Calculated properties

1. K₂RuOsO₂Cl₈ (space group P1̄, no. 2): r2SCAN+D3(BJ) (remark: another spin order may be lower) total magnetic moment per formula unit 1.76 Bohr magnetons
2. Li₂SO₄ (space group I4̄2m, no. 121): r2SCANh total magnetic moment 0.00 μB/formula unit
3. MnFe2Al (space group I4/mmm): DFT-r2SCAN (remark: other calculations of this phase find no net moment) magnetic moment 3.66 μB per formula unit
4. CaCoSb2 (space group P4/nmm): rMS-RPBEl (remark: another spin order may be lower) total magnetic moment per formula unit 0.66 Bohr magnetons
5. V₃Re₃OsGe (space group R3̄m, no. 166): DFT-r2SCAN total magnetic moment per formula unit 0.00 μB
6. Ag₂VF₆ (space group P3̄m1, no. 164): PBE+D3(BJ) (remark: another spin order may be lower) magnetic moment per formula unit 1.00 μB
7. Ba₂FeSnO₆ (space group Pmmm, no. 47): DFT-PBE (remark: another spin order may be lower) total magnetic moment per formula unit 3.85 μB
8. MnPdP (space group P6̄2m, no. 189): DFT-r2SCAN (remark: not the ground state) net moment per formula unit 3.97 μB
9. BiMnO₃ (space group R3, no. 146): DFT-PBEsol (remark: not the ground state; doubtful: the cells may differ in a second way, such as a distortion that only some of them made, so their differences needn't come from the stated change) magnetic moment 1.0 μB/formula unit
10. SrSO4·H2O (space group P32): r2SCAN+rVV10 total magnetic moment 0.00 μB/formula unit
11. MgMn₂F₆ (space group R3̄, no. 148): PBEsol+SOC total magnetic moment 10.00 μB per formula unit
12. SrCoAl₄ (space group Cmcm, no. 63): DFT-PBE magnetic moment 0.00 μB/formula unit
13. Fr₂ZnF₆ (space group Fm3̄m, no. 225): DFT-r2SCAN total spin moment 0.00 μB/formula unit
14. WSe₃ (space group P2, no. 3): r2SCAN+rVV10 net magnetic moment 0.00 μB per formula unit
15. Sr₁₆AgCo₇Te₈O₄₈ (space group P1̄, no. 2): r2SCAN+U (remark: the magnetic order is undecided) total magnetization 2.00 μB per formula unit
16. PrTaO₄ (space group P2₁/c, no. 14): DFT-r2SCAN (remark: 4f moments left out) magnetic moment 0.00 μB/formula unit
17. Al₂Ti₃O₅ (space group P2₁/m, no. 11): r2SCAN+U total magnetic moment per formula unit 0.00 Bohr magnetons
18. CaNiO₂ (space group Cmcm, no. 63): MS1 total spin moment 0.00 μB per formula unit
19. CuAl₃Sb₂Se₂ (space group P4̄m2, no. 115): DFT-HSE06 magnetic moment 0.00 μB per formula unit
20. Lu₂Ta₃N₄ (space group I4/mmm, no. 139): DFT-r2SCAN magnetic moment 0.00 μB per formula unit
21. CuAu-ordered CuAlSe2 (space group P-4m2): DFT-r2SCAN net moment per formula unit 0.00 μB
22. Zr₃VO (space group Cmcm, no. 63): EV93 (remark: another spin order may be lower) total magnetic moment 2.08 μB/formula unit
23. V₃As₂Se₃ (space group P1, no. 1): HSE06+D3 total magnetic moment 0.00 μB/formula unit
24. TiMn2Ga (space group P4/mmm): DFT-PBEsol (remark: doubtful) magnetic moment 2.93 μB/formula unit